* Y2NbPd9 [P4/mmm]: r²SCAN average Y Bader charge 1.72 e, average Nb Bader charge 1.52 e, average Pd Bader charge -0.55 e
* Fe4Ir8In3Ga [Pm-3m], on the lattice of Fe4Co8In3Ga: PBEsol+DMFT maximum dynamically screened moment of a d shell in the paramagnetic state 2.738 μ_B, largest instantaneous d-shell magnetic moment 2.900 μ_B
* BeTe (beryllium telluride) [F-43m]: Meep, on r²SCAN with the gap of HSE06 extinction ratio of the wire-grid polarizer at 365 nm 0.8 dB, TM transmittance of the wire grid at 365 nm 96 %
* NiZnSn [F-43m]: r²SCAN 11 component of the elastic stiffness tensor in Voigt notation 158 GPa, 12 component of the elastic stiffness tensor in Voigt notation 84.1 GPa, 44 component of the elastic stiffness tensor in Voigt notation 42.5 GPa